Simulation summary

Calculations on the Ru5Si3(110) surface in Pbam, no. 55 with PBEsol yield a surface energy per unit area of 2.5 J/m^2.
With r²SCAN, we obtain for the OSb4Sn6Te(010) surface in Cm, no. 8 (remark: perhaps lowered by a distortion) a surface energy per unit area of 0.3 J/m^2.
With r2SCAN+rVV10, we obtain for the Cd2LaNaS2Te2(11-26) surface in R-3m, no. 166 (remark: perhaps lowered by a distortion) a surface energy per unit area of 0.6 J/m^2.
Calculations on the LiNbO3-type MgO3Sn(11-20) surface (O termination above 2 O) with r²SCAN yield a surface energy per unit area of 1.8 J/m^2.